First-principles data

Formula  Space group  System  Functional  Remark  Result
MnPt7Si2  I4/mmm, no. 139  -  r²SCAN  -  bulk modulus K 224 GPa
Ga0.5In0.5P/In0.875Al0.0625Ga0.0625P on a (001) GaAs substrate  -  -  HSE06 + spin-orbit coupling  -  conduction-band offset (In0.875Al0.0625Ga0.0625P minus Ga0.5In0.5P) -0.243 eV; valence-band offset (Ga0.5In0.5P minus In0.875Al0.0625Ga0.0625P) -0.107 eV; computed bandgap of Ga0.5In0.5P 1.94 eV; computed bandgap of In0.875Al0.0625Ga0.0625P 1.59 eV
tetragonal AlGaAs2 (100) [zincblende (110)]/cubic Ge (110) stack  -  -  r²SCAN+rVV10  not checked against measurements  valence-band offset (AlGaAs2 minus Ge) -0.90 eV; conduction-band offset (AlGaAs2 minus Ge) 0.11 eV
CsO3Br  R3m, no. 160  selenium-for-bromine substitution, 1-in-9 replacement  DD-r²SCANH  -  computed E_LUMO − E_HOMO 4.777 eV; net spin magnetisation per cell 1 μB; largest local magnetic moment (spin contribution) 0.214 μB
ZrPt5As  P4/mmm  neutral Pt-on-Zr antisite, 28-atom cell  r²SCAN  -  DOS within ~0.4 eV of EF 0.411 states/eV per atom
Co4Ag3Al  Cm, no. 8  without spin polarization  optB88-vdW  doubtful: it includes the strain energy of another functional's geometry  energy difference ΔE relative to the calculation started from ferromagnetic (FM) order 136.6 meV per Co atom
Na5EuTaP4  Cc, no. 9  -  r²SCAN  -  Eu magnetic moment 6.79 μB; Ta magnetic moment 0.04 μB
Tb4Pb2C  I4/mmm, no. 139  hydrogen at an interstitial site  r²SCAN  in a cell of 14 atoms  binding energy (BE) of one additional H atom -0.26 eV; ΔV on adding one H atom 2.5 Å³